First-principles data

r²SCAN+U gives BaCo3(CO3)4 (#146) a K0 of 89 GPa. PET-OMAD-S (machine-learned potential) gives PbLaAuSeTe2 (#63) a K0 of 47 GPa. PET-OMat-S (machine-learned potential) gives Ti2Nb2CN3 (#44) a K0 of 268 GPa. r2SCAN predicts that Mg2Ir3Sn (Cmmm) has a K0 of 180 GPa. MACE-MPA-0 (machine-learned potential) predicts that EuMg2 (#191) (remark: doubtful: it relaxed to a cell whose proportions differ from the given one's by over 8%) has a K0 of 24 GPa. r2SCAN gives KHf3TaC3S2 (#160) a K0 of 147 GPa. r2SCAN predicts that ScOs3B4 (#63) has a K0 of 307 GPa. r2SCAN gives WO(SO4)2 (P21/c) a K0 of 8 GPa. r²SCAN+rVV10 predicts that Rb3PaSn2S6 (#12) has a K0 of 42 GPa. r2SCAN gives Co2PdZn2 (#123) a K0 of 160 GPa. r2SCAN predicts that ordered Ga0.875Al0.125P (#216) has a K0 of 88 GPa. r2SCAN gives VSnSb (Fmmm) a K0 of 79 GPa. PET-OMAD-S (machine-learned potential) gives TiAl4 (#139) a K0 of 84 GPa. r2SCAN predicts that HfTi2Ni9 (#194) has a K0 of 208 GPa. PET-OMat-S (machine-learned potential) gives Cs2Mg2SbBi (P4mm) a K0 of 15 GPa. r²SCAN+rVV10 predicts that InAl3Sb4 (P-43m) has a K0 of 54 GPa.